Calculations on NaSr2UF8 (space group I4/mmm, no. 139) with r2SCAN+U yield a mean atomic volume of 15.7 Å^3/atom. With r2SCAN+rVV10, we obtain for CS2 (space group Cmce, no. 64) an energy separation between the two highest valence bands of 0.00 eV. Calculations on Cs2Ho2PuS6 (space group C2/m, no. 12) with r2SCAN+rVV10 yield an electron density-of-states effective mass of 15 mₑ, an effective conduction band density of states (300 K) of 1.5e+21 cm^-3, a gap to the next-higher conduction band in the same spin channel of 0.18 eV, an effective mass (holes) of 2.1 mₑ, a mh* (DOS) of 2.4 mₑ and a NV (300 K) of 9.5e+19 cm^-3. With HSE06, we obtain for NaLiTi2H2F12 (space group P1) a calculated bandgap of 6.66 eV. With r2SCAN, we obtain for Ba6Zn2N (space group P2_1/c, no. 14) a mean atomic volume of 40.5 Å^3/atom. Calculations on Al19.6Y9.4Zr7.1Ba3.1O60.8 glass with r2SCAN with HSE06's shift (remark: a learned potential made the glass) yield a calculated Tauc band gap of 5.626 eV and an optical constant n at 633 nm of 1.854. With r2SCAN, we obtain for Li2Si3O7 (space group Pbcm) (at 600 K) a median free path ℓ of the phonons that carry heat of 2.5 nm, a median phonon group velocity (heat-carrying modes) of 2.8 km/s and a median phonon scattering time for heat-carrying modes of 0.93 ps. With PBEsol, on the structure from r2SCAN+rVV10, we obtain for GdBiTe3 (space group R3m) an electronic part of the relative permittivity (εel) of 15.83.